[r2SCAN] SrAg4In (space group F-43m): shear modulus = 24.0 GPa, Young's modulus = 64.4 GPa, Poisson ratio = 0.34, density = 8.19 g/cm³, hydrostatic bulk modulus = 68.4 GPa, universal anisotropy index = 0.30
[r2SCAN] orthorhombic Ca3Ag2Au (space group Cmmm): elastic constant (C44) = 20.1 GPa, elastic constant (C55) = 19.8 GPa, elastic constant (C66) = 10.6 GPa
[r2SCAN] orthorhombic Sc4C5 (space group Pbam): permittivity at 633 nm (ε1) = 2.4, permittivity at 633 nm (ε2) = 7.8
[r2SCAN] GaAs (space group F-43m), C migration by the interstitial mechanism, zinc-blende, charge 0, unpaired electrons: 2 (remark: The search reached its limit of time before it had tried every likely hop, so a lower path is likelier than usual; If the spin changes on the way, to 0 unpaired electrons, the barrier in r2SCAN could be as low as 0.86 eV; If the spin changes on the way, to 0 unpaired electrons, the barrier in HSE06 could be as low as 0.87 eV): migration barrier (in all three dimensions) = 1.09 eV
[r2SCAN+U] tetragonal NiFeTeO6 (space group P4_2nm), at a temperature of 600 K: lattice thermal conductivity within one 100 nm grain (a) = 4.6 W/(m K), lattice thermal conductivity within one 100 nm grain (b) = 4.6 W/(m K), lattice thermal conductivity within one 100 nm grain (c) = 5.2 W/(m K)
[r2SCAN] trigonal CdSbAsO6 (space group P-31c): nearest neighbours (As–O) = 1.84 Å, nearest neighbours (Sb–O) = 1.99 Å, nearest neighbours (Cd–O) = 2.33 Å
[LDA] trigonal Pb2CdZnSe4 (space group P3m1): calculated smallest direct gap = 1.279 eV
[PET-OMat-S (machine-learned potential)] monoclinic CoNiGa2 (space group Pm) (remark: without LO-TO splitting): top optical phonon = 273 cm⁻¹
[HSEsol] monoclinic RbSnCl3 (space group P2_1/m), (100) face, film 11.0 angstroms in thickness: surface electron affinity = 2.4 eV
[r2SCAN+U] triclinic MgFeF4 (space group P-1): shear modulus = 35.2 GPa, Young's modulus = 90.4 GPa, Poisson ratio = 0.28, density = 3.74 g/cm³, hydrostatic bulk modulus = 58.4 GPa, universal anisotropy index = 1.6
[r2SCAN+rVV10] amorphous Si91B9 oxynitride with 85% N (remark: a learned potential made the glass): density = 2.922 g/cm³, Young's modulus = 226.480 GPa, mean coordination of the cations = 3.953, mean bond length = 1.710 Å, formation energy = -1.279 eV/atom
[r2SCAN] orthorhombic Tm2Ni2In (space group Cmmm): width of hyperbolic range = 0.00 eV, mean interband ε2 from 800 to 2500 nm = 34
[r2SCAN+U] monoclinic LiMn(CO3)(SO4) (space group P2_1): distance to the next valence band of its spin = 0.04 eV
[r2SCAN] Ag6SeS2 (space group C2/m) (remark: elastically unstable): elastic constant (C11) = 61.9 GPa, elastic constant (C12) = 35.7 GPa, elastic constant (C13) = 34.1 GPa, elastic constant (C22) = 54.1 GPa, elastic constant (C23) = 16.7 GPa, elastic constant (C33) = 47.7 GPa
[r2SCAN] triclinic Na2SnGe2O6(OH)2 (space group P-1): elastic constant (C11) = 107 GPa, elastic constant (C12) = 38.3 GPa, elastic constant (C13) = 34.2 GPa, elastic constant (C22) = 133 GPa, elastic constant (C23) = 37.9 GPa, elastic constant (C33) = 118 GPa
[r2SCAN] Ta4FeC2 (space group Cmcm): magnetisation = 0.18 T, spin polarisation at Fermi level = 6 %
[HSE06 + spin-orbit coupling] orthorhombic Hg2BeTe3 (space group Cmc2_1), positive charge carriers (holes): Seebeck coefficient at 300 K (doping 1e+18 per cm³) = 346 μV/K, Seebeck coefficient at 300 K (doping 1e+19 per cm³) = 175 μV/K, Seebeck coefficient at 300 K (doping 1e+20 per cm³) = 85 μV/K
[r2SCAN] tetragonal MgGa4Al4 (space group I4/mmm): unscreened plasma energy of free electrons = 10.19 eV, least unscreened plasma energy over polarisations = 9.85 eV, lowest plasmon = 14.42 eV, plasmonic quality −ε1/ε2 at 633 nm = 2.3, sunlight absorbed by an opaque piece = 10 %, daylight through a 10 nm film = 8 %
[r2SCAN shifted to the HSE06 gap] rhombohedral Li4Er3TmS8 (space group R-3m) (remark: 4f levels left out): onset of direct absorption at 1 per μm = 3.98 eV, calculated onset above band gap = 1.05 eV, onset of direct absorption at 10 per μm = 4.03 eV, direct absorption at 589 nm = 0.00 per μm, efficiency of an ideal solar cell 0.5 μm thick by direct absorption = 0.0 %
[r2SCAN] monoclinic NiTi2Te4 (space group P2/c): largest atomic moment = 0.69 μB, magnetisation = 0.01 T, size of the spin polarisation at Fermi level = 54 %, lead of parallel spins over the best other order = -11 meV per magnetic atom
[r2SCAN] orthorhombic ordered Cs0.75Na0.25Se (space group Immm), at the lattice parameters of Cs3NaTe4: hole mass (harmonic mean over directions) = 1.923 m_e
[r2SCAN] cubic MgAgAuIn (space group F-43m): permittivity at 633 nm (ε1) = -12, permittivity at 633 nm (ε2) = 32
[r2SCAN] triclinic Mo3S4 (space group P-1): plasma frequency = 1.80 eV, rms Fermi velocity = 2.85 ×10⁵ m/s, resistivity times mean free path = 47.3 ×10⁻¹⁶ Ω m², lowest plasma frequency = 0.89 eV, highest plasma frequency = 2.56 eV, resistivity times mean free path along best axis = 24.7 ×10⁻¹⁶ Ω m²
[r2SCAN+rVV10 shifted to the HSE06 gap] triclinic C5H11Cl2NO2PtS (space group P1): refractive index at 589 nm (at 7° from a) = 1.73, refractive index at 589 nm (at 53° from c) = 1.83, refractive index at 589 nm (at 37° from c) = 1.92
[r2SCAN+U] orthorhombic CuCoMnO4 (space group C222_1): energy of formation = -1.4 eV per atom
[r2SCAN] tetragonal Ca2SiO4 (space group I-42d): density = 2.86 g/cm³, energy above competing phases = 57 meV/atom, cohesive energy = 6.16 eV/atom [experiment: Ca2SiO4 (phase not stated): density = 3.28 g/cm³ (293 K)]
[r2SCAN] Ta2Ni2GeSi (space group Pmc21), Al substituting for Si, 1 in 4: density of states within about 0.4 eV of the Fermi level = 0.557 states/eV per atom
[r2SCAN] Sc4PtC2 (space group Cmcm): magnetisation = 0.15 T, spin polarisation at Fermi level = 53 %
[r2SCAN] tetragonal SrMnSn (space group P4/nmm) (remark: without LO-TO splitting): top optical phonon = 190 cm⁻¹
[HSE06] orthorhombic KCePuS4 (space group Imma): calculated least direct gap = 0.84 eV
[r2SCAN] monoclinic NiRhIr2 (space group C2/m): sizes of spin moments (with spin-orbit coupling, Ni) = 0.80 μB, sizes of spin moments (with spin-orbit coupling, Rh) = 0.24 μB, net spin moment (with spin-orbit coupling) = 1.25 μB per formula unit
[r2SCAN] Ag2CuPS4 (space group I-4): strongest infrared line = 479 cm-1, strongest infrared line's intensity = 1265 km/mol, total infrared intensity = 2229 km/mol, highest polar longitudinal frequency = 507 cm-1